Calculated properties

According to optB86b-vdW, the NbScSi(100) surface [#129] (3.8 Å film) has a WF of 3.53 eV.

At the DFT (r2SCAN) level, Sc3Co2Ge4 [C2/m] shows an elastic stiffness C46 of 5.1 GPa.

At the hybrid DFT (HSE06) level, Cl_N in a-SiN1.333 (mean over sites) (remark: this method missed its lab check in oxides; a learned potential made the glass) shows an ε_vert(+1→0) − E_VBM of 2.86 eV and an unrelaxed charge transition level, energy below E_CBM, +1 → 0 in the +1 geometry of 1.38 eV.

At the HISS level, the Cu4Au4Ge(001) surface [#139] (3.8 Å film) shows a theoretical E_gap of 0.00 eV.

According to DFT (r2SCAN), Ru4V3Mg [#123] has an interband contribution to ε2 at 3 eV of 30 and an interband contribution to ε2 at 5 eV of 11.

According to r2SCAN + SOC, conduction electrons in Rb4H4Te2O10·10H2O [#2] has a Seebeck coefficient at 600 K and a carrier concentration of 1e+18 cm⁻³ of -562 uV/K, a Seebeck coefficient at 600 K and a carrier concentration of 1e+19 cm⁻³ of -365 uV/K, a Seebeck coefficient at 600 K and a carrier concentration of 1e+20 cm⁻³ of -180 uV/K and a Seebeck coefficient at 600 K and a carrier concentration of 1e+21 cm⁻³ of -44 uV/K.

According to DFT (r2SCAN), SrBiO4B [#14] has a ΔHf of -2.41 eV atom⁻¹.

According to DFT (r2SCAN), the (11-20) surface of Fe3Co4 [R3] has a specific surface energy of 2.42 J m⁻².

According to DFT (r2SCAN), Ag2SiS3 [Cmc21] has an electron polaron coupling constant α of 0.635, an electron polaron binding energy of 19 meV, a polaron mass for electrons of 0.27 m₀, a Fröhlich α (holes) of 1.53, an E_bind of the hole polaron of 47 meV and an average LO phonon energy of 29 meV.

According to DFT (r2SCAN), AlFe4Y4 [#12] has a density of electronic states at εF of 0.52 per eV per atom.

At the DFT (r2SCAN) level, dhcp Pd [P63/mmc] shows a number of 4d electrons per palladium atom in filled states of 9.2 and a Pd 4d-band center vs. EF (occupied states) of -2.58 eV.

According to DFT (r2SCAN), the HfLa2O5(010) surface [#36] has a specific surface energy of 1.15 J m⁻².

At the r2SCAN with HSE06 band edges level, P_Ge in hexagonal-diamond Ge [#194] (in the growth that favours it most) (remark: further charges may be stable) shows a formation energy (charge +1, Fermi level at VBM) of 0.34 eV, a formation energy (charge 0, Fermi level at VBM) of 0.72 eV and a formation energy (charge -1, Fermi level at VBM) of 1.88 eV.

At the EAM (force field) level, B20 AlPt shows an average volume per atom of 15.3 Å³/atom.

At the DFT (r2SCAN) level, Al6ZnAu2 [#71] shows an elastic stiffness C11 of 175 GPa, an elastic stiffness C12 of 84.9 GPa, an elastic stiffness C13 of 51.6 GPa, an elastic stiffness C22 of 155 GPa, an elastic stiffness C23 of 83.5 GPa and an elastic stiffness C33 of 185 GPa.

According to r2SCAN+rVV10, CaSrTeSe [#186] has an average volume per atom of 31.3 Å³/atom.